Computed values

PBEsol predicts that AlB2-type TaB2 (P6/mmm) has a cell volume V of 27.09 Å³, a number of formula units Z of 1 and a volume per atom of 9.030 Å³.
r2SCAN predicts that Fe64PtSi63 (Pm-3m) has a volume of the conventional unit cell (Z = 1) of 1306 Å³.
r2SCAN+rVV10 gives Ca3STe2 (P-3m1) a volume of the conventional unit cell (6 atoms) of 172.1 Å³ and a volume per atom of 28.68 Å³.
PET-OMAD-S (machine-learned potential) predicts that ZrGeO4 (I41/a) has a unit-cell volume (24 atoms) of 249.3 Å³.
MACE-MPA-0 (machine-learned potential) gives Ta3VCo2 (Fmm2) a unit-cell volume (Z = 4) of 360.2 Å³ and a volume per atom of 15.01 Å³.
r2SCAN gives Al (Cmcm) a conventional cell volume (4 atoms) of 68.73 Å³.
PBE gives C2Ta3 (R3m) a conventional cell volume (hexagonal axes) of 194.1 Å³ and a number of formula units Z of 3.
r2SCAN+SOC predicts that Al2RhRu3Ti2 (I-4m2) has a volume of the conventional unit cell of 221.1 Å³, a number of formula units Z of 2 and a volume per atom of 13.82 Å³.
r2SCAN+SOC predicts that AgAlSc4Se8 (P-42m) has a conventional cell volume (Z = 1) of 405.4 Å³.
PBE gives zinc blende BeS (F-43m) a conventional cell volume (8 atoms) of 115.9 Å³.
PBEsol gives Cu3Te2 (P4mm) a volume of the conventional unit cell of 94.17 Å³, a number of atoms in the cell of 5 and a volume per atom of 18.83 Å³.
r2SCAN predicts that BaCu3SbO5 (P4/nmm) has a volume of the conventional unit cell (20 atoms) of 381.4 Å³.
PET-OMat-S (machine-learned potential) predicts that MnPd2Sn (Fm-3m) has a conventional cell volume of 264.9 Å³ and a number of atoms in the cell of 16.
r2SCAN predicts that GaHf4Si (I422) has a conventional cell volume of 228.9 Å³ and a number of formula units Z of 2.
r2SCAN gives FePd (Pm-3m) (remark: not the ground state) a volume of the conventional unit cell of 28.09 Å³, a number of atoms in the cell of 2 and a volume per atom of 14.05 Å³.
rigid-ion Morse (force field) gives BaO6SrTi2 (Fm-3m) a cell volume (40 atoms) of 498.5 Å³.
PBE predicts that CsCl-type GaIr has a cell volume of 28.61 Å³ and a number of formula units Z of 1.
r2SCAN predicts that C6TiV5 (C2/m) has a conventional cell volume (Z = 2) of 217.9 Å³.
r2SCAN predicts that KNaRbSb (P6_3mc) has a volume of the conventional unit cell (8 atoms) of 317.0 Å³.
r2SCAN gives C3MoTiW (P-6) a volume of the unit cell (6 atoms) of 62.87 Å³.
PBEsol gives AlCoMoW (F-43m) a cell volume V (16 atoms) of 220.1 Å³.
HISS gives Cd2KMg2Sb3 (R-3m) a conventional cell volume (hexagonal axes) of 738.6 Å³ and a number of atoms in the cell of 24.
PBE predicts that Nb (Im-3m) has a cell volume V of 36.71 Å³ and a number of atoms in the cell of 2.
r2SCAN gives Fe3GaNb2 (P6_3/mmc) a volume of the conventional unit cell (12 atoms) of 166.8 Å³ and a volume per atom of 13.90 Å³.
PET-MAD-S 1.6+D3(BJ) (machine-learned potential) gives As2In3P (P3m1) a unit cell volume of 162.5 Å³ and a number of formula units Z of 1.
r2SCAN gives Nb6PbS16 (Amm2) a cell volume of 1061 Å³, a number of atoms in the cell of 46 and a volume per atom of 23.06 Å³.
LDA predicts that BeS4Zn3 (P-43m) has a cell volume (8 atoms) of 137.8 Å³.
r2SCAN predicts that GeHfTi (Fmmm) has a cell volume V of 422.1 Å³ and a number of formula units Z of 8.
PBE gives VSnS4 (Cmmm) a cell volume of 257.5 Å³, a number of atoms in the cell of 12 and a volume per atom of 21.46 Å³.
r2SCAN predicts that Al5Ga4Rb3 (I-4m2) has a unit cell volume of 626.9 Å³ and a number of atoms in the cell of 24.
r2SCAN predicts that La2Pd2SnZn (Pc) has a cell volume V (12 atoms) of 286.6 Å³.
r2SCAN+rVV10 gives AuGeTe (Pmn2_1) a conventional cell volume (Z = 2) of 153.5 Å³.